Calculated properties

compound, space group, theory, electronic density of states at the Fermi level N(EF) [per eV per atom]
TiPtIn2, Cmcm, r2SCAN, 0.30
Mn3Ni12Sb, P4/mmm, r2SCAN, 0.51
Y4SbTe3, I4/mmm, r²SCAN+rVV10, 0.49
YAuGa4, Cmcm, r2SCAN, 0.31
LaRhAl, Pnma, r2SCAN, 0.57
Sc3Pd4Ag, R-3m, r2SCAN, 0.62
SrMgZn, P4/nmm, r2SCAN, 0.62
ScRh2Zn, P4/mmm, r2SCAN, 0.35